## NdScO3 [Pnma]
vdW-DF2 results
G (polycrystalline average): 78.9 GPa
orientation-averaged Young's modulus: 201 GPa
Poisson coefficient ν in the isotropic approximation: 0.276
elastic stiffness constant C11: 255 GPa
elastic stiffness constant C12: 100 GPa
elastic stiffness constant C13: 107 GPa

## caesium tetrafluoroaluminate [P-62m]
GW (G0W0@r²SCAN) results
calculated smallest valence-to-conduction band separation at the same k-point: 11.92 eV
QP renormalization factor Z_VBM: 0.82
Z factor at the conduction band edge: 0.90
calculated E_gap with SO coupling: 11.86 eV
calculated minimum vertical band gap in the presence of SOC: 11.88 eV

## TaMo [Fd-3m]
r2SCAN results
cell volume per atom: 17 Å³ per atom

## ScHfPt₂ [Cmcm]
r2SCAN results
abs(C_Q) for Hf: 344 MHz
highest Hf NQR frequency: 72.9 MHz

## alpha-YSF [P4/nmm], Br on S's site, in the growth that favours it most
r²SCAN with HSE06 band edges results
ΔE_f(q = +1) with the Fermi energy at the VBM: -1.93 eV
ΔE_f(q = 0) with the Fermi energy at the VBM: 0.33 eV

## La₄NiIr₂ [C2/m]
r2SCAN results
λ_dip (reflectance): 480 nm
R at the reflectance dip: 38 %

## MnZrO3 [R3c], at 300 K
r²SCAN+U results
lattice thermal conductivity along the a axis within a single 100 nm grain: 4.4 W/mK
lattice contribution to the thermal conductivity along b within one grain of size 100 nm: 4.4 W/mK
intragranular κ_lat along the c axis (grain size 100 nm): 4.8 W/mK

## Na₃NbBr₇ [Cm]
r²SCAN+rVV10 results
hole effective mass along the a axis: 3.0 m_0
hole effective mass along the b axis: 5.9 m_0

## In₂ZrBr₆ [P4/mnc], holes
HSE06 with spin–orbit coupling results
peak relaxation-time-normalized power factor at 300 K: 10 ×10¹⁰ W/(m K² s)
peak relaxation-time-normalized power factor at 600 K: 17 ×10¹⁰ W/(m K² s)
peak relaxation-time-normalized power factor at 900 K: 21 ×10¹⁰ W/(m K² s)

## ordered Sc₀.₂₅Ga₀.₇₅N [Cm], C substitutional on N, on the 2a site, fractional coordinates 0.31, 0, 0.3
r²SCAN with HSE06 band edges results
zero-phonon line for electron capture in charge state 0: 2.22 eV
reorganization energy for electron capture by the q = 0 defect: 0.44 eV
mean energy of the phonons coupled to electron capture by a center of charge 0: 58 meV
photoluminescence peak energy for radiative recombination of a conduction-band electron with the defect in charge state 0: 1.79 eV

## Rb₂ZrBr₄Cl₂ [I4/mmm]
r²SCAN+rVV10 results
m_e*: 1.70 m_0

## Pt (111)/Mo₂N (100)
r²SCAN+rVV10 results
remark: this method failed its lab check
work of separation W_sep: 4.13 J/m^2
adhesion work (no more than twice the surface energy of the metal): 4.13 J/m^2
angle of contact: 15 °

## CuPtTeO6 [C2/c]
r2SCAN results
u_rms(Cu) along a at 298 K: 0.092 Å
rms displacement u_rms of Cu along [010] at T = 298 K: 0.069 Å
√⟨u_c²⟩ of Cu at 298 K: 0.092 Å
u_rms(Pt) along a at 298 K: 0.053 Å
rms displacement u_rms of Pt along [010] at T = 298 K: 0.054 Å
√⟨u_c²⟩ of Pt at 298 K: 0.069 Å

## palmierite-type tribarium phosphate, O interstitial
r²SCAN with HSE06 band edges results
(2-/1-) thermodynamic transition level above the valence band edge: 3.87 eV
(2-/1-) thermodynamic transition level below the conduction band edge: 3.13 eV

## Pm-3m YMg(100) on I-42m Cu2CdGeTe4(001)
r²SCAN+rVV10 results
minimum interfacial distance: 2.78 Å
interfacial dipole energy: -1.79 eV

## LiMgHgF₆ [C2/c]
HSE06 results
calculated energy band gap: 1.6 eV

## ZnGePAs [Cc]
MS-PBEl results
directionally averaged hole effective mass (harmonic mean): 0.165 m_0

## ordered In₀.₆₂₅Ga₀.₃₇₅Te [Pm], (001)-plane biaxial strain: +1%
PBEsol results
d_max from Te to its first coordination shell: 3.475 Å
ε_⊥ (normal to the (001) plane): -0.277 %

## LaRh₃Sb [Imma]
r2SCAN results
electronic density of states at the Fermi level N(E_F): 0.46 per eV per atom

## CoGaGe [P4/nmm]
r2SCAN results
√⟨u_c²⟩ of Co at 298 K: 0.076 Å
root-mean-square displacement of cobalt perpendicular to the c axis at 298 K: 0.070 Å
√⟨u_c²⟩ of Ga at 298 K: 0.066 Å
root-mean-square displacement of gallium perpendicular to the c axis at 298 K: 0.080 Å
√⟨u_c²⟩ of Ge at 298 K: 0.063 Å
root-mean-square displacement of germanium perpendicular to the c axis at 298 K: 0.074 Å

## ordered Mg₀.₅Cd₀.₅Se [P3m1]
r²SCAN+rVV10 results
convex hull distance ΔE_hull: 13 meV per atom
E_coh: 3.22 eV atom⁻¹
density ρ: 4.49 g/cm³

## LaRh₃Sn₂ [P6mm]
r2SCAN results
unscreened free-electron (Drude) plasma energy: 4.46 eV
lowest bare plasma energy over all polarisations: 3.25 eV
lowest plasmon excitation energy: 10.92 eV
plasmonic quality factor −ε_1/ε_2 at 633 nm: 0.22
fraction of incident sunlight absorbed by an opaque specimen: 47 %
daylight transmittance of a 10 nm film: 37 %

## Ta₅Ru [Cmmm], [010], [100] shear strain component = +3%
HSE06 results
calculated energy band gap: 0.0 eV

## NaTlB2Cl8 [R-3]
r²SCAN with spin–orbit coupling results
r2SCAN E_g w/ SOC: 5.19 eV

## Ta₂PtAl₃ [R-3m], neutral vacancy on the Pt sublattice, 24-atom supercell, referenced to the pure elements
SevenNet-l3i5 (machine-learned potential) results
formation energy E_f: 2.1 eV

## La(SO₄)Cl [P2₁/c], at T = 300 K
r2SCAN results
cubic anharmonic force as a percentage of the harmonic force at classical thermal displacements: 13

## Pd6Ge2As [P-62m]
r2SCAN results
ρ × λ (worst axis): 26.2 ×10⁻¹⁶ Ω m²

## CrFe₁₄Co [Cmmm]
r2SCAN results
formation enthalpy: 0.0 eV atom⁻¹

## K₂Ba₂Mg₇Ga₄F₂₄ [Fd-3m]
r2SCAN results
fully quasi-harmonic mean linear thermal expansivity at T = 300 K computed with r2SCAN: 24.0 ppm/K
proportion of the positive part of the thermal expansion coefficient α at 300 K cancelled by phonons with Grüneisen parameter γ < 0, from the r2SCAN functional: 0.00 %

## potassium hexafluororuthenate(V) [R-3m]
r²SCAN shifted to the HSE06 gap results
refractive index extrapolated to infinite wavelength: 1.64
ε_inf: 2.70
real part of the complex refractive index at 589 nm: 1.68
long-wavelength Δn: 0.019
optical anisotropy Δn (589 nm): 0.018
ν_d: 27

## Ra₂Ag₅CmS₆ [C2/m]
r2SCAN results
cell volume per atom: 24 Å³ per atom

## iron orthotantalate [Pbcn], at T = 600 K
r²SCAN+U results
phonon thermal conductivity (κ_ph): 3.4 W/mK
isotopically pure κ_ph: 3.4 W/mK
lattice thermal conductivity κ_L for 100 nm grains: 2.9 W/mK
lattice thermal diffusivity (D_lat): 0.98 mm²/s
C_V/V: 3.46 MJ/(m³ K)
heat-capacity-weighted anharmonic phonon linewidth as a percentage of frequency: 5.6